Computed values

PET-MAD-S 1.6 (machine-learned potential) predicts that Al₆Cu₂Ru (P-3m1) has a cell volume V of 146.1 Å³ and a number of formula units Z of 1. r2SCAN predicts that FeCuBa₂O₃S (P4/nmm) has a conventional cell volume of 265.5 Å³, a number of atoms in the cell of 16 and a volume per atom of 16.59 Å³. PBEsol gives Cu₃PbO₄ (Pc) a unit cell volume (Z = 2) of 196.6 Å³. r2SCAN+SOC gives In4N3As (Pm) a volume of the unit cell (Z = 1) of 146.0 Å³ and a volume per atom of 18.25 Å³. mBEEF predicts that TaVGe (P4/nmm) has a volume of the unit cell of 89.03 Å³ and a number of formula units Z of 2. HSE06+D3(BJ) gives InGa3Te2S2 (P3m1) a unit cell volume of 204.1 Å³ and a number of atoms in the cell of 8. r2SCAN predicts that AuMgCa₂ (Cmmm) has a unit cell volume of 217.1 Å³ and a number of formula units Z of 2. r2SCAN gives NaZnGa (Cmcm) a cell volume (Z = 8) of 445.0 Å³. PBE+D3(BJ) predicts that CuGaBr4 (C2/m) has a unit-cell volume (12 atoms) of 298.1 Å³. PBEsol predicts that AlCuTe₂ (P3m1) has a unit cell volume of 108.2 Å³ and a number of atoms in the cell of 4. r2SCAN gives GaBiO₃ (Cm) a unit-cell volume (Z = 2) of 130.3 Å³. r2SCAN+rVV10 gives TiY₄Sb₅ (R-3m) a unit cell volume (hexagonal axes) of 3362 Å³ and a number of formula units Z of 12. PET-OMat-S (machine-learned potential) predicts that Rh₂Cr (I4/mmm) has a volume of the unit cell (6 atoms) of 79.62 Å³ and a volume per atom of 13.27 Å³. MACE-MPA-0 (machine-learned potential) gives ScGa₂BN₄ (Cm) a unit cell volume of 171.5 Å³, a number of formula units Z of 2 and a volume per atom of 10.72 Å³. PBEsol gives Zn₂Pt₃Mg₃ (Immm) a unit cell volume of 240.7 Å³ and a number of atoms in the cell of 16. r2SCAN+rVV10 gives AlIn₃Se₆ (Cm) a unit-cell volume of 543.0 Å³ and a number of formula units Z of 2. r2SCAN predicts that CmCuPO (P4/nmm) has a unit cell volume (8 atoms) of 126.7 Å³. r2SCAN gives NiCo₃Mn₂Ge₂ (Pn-3m) a volume of the unit cell (Z = 2) of 188.0 Å³. SevenNet-0 (machine-learned potential) gives LaCaBi (I4/mmm) a volume of the unit cell of 403.5 Å³ and a number of formula units Z of 4. MACE-MPA-0 (machine-learned potential) predicts that cristobalite-type BPO₄ (I-4) has a volume of the unit cell of 132.9 Å³ and a number of formula units Z of 2. r2SCAN predicts that HfInF₅ (P2₁/c) has a cell volume V of 418.9 Å³ and a number of atoms in the cell of 28. PBEsol predicts that Au4Sc4TeSe7 (Pm) has a cell volume of 408.8 Å³, a number of atoms in the cell of 16 and a volume per atom of 25.55 Å³. PBE gives rocksalt CaSe a unit cell volume (8 atoms) of 213.8 Å³. r2SCAN gives MnCoB (Pnma) a unit cell volume of 114.4 Å³ and a number of atoms in the cell of 12.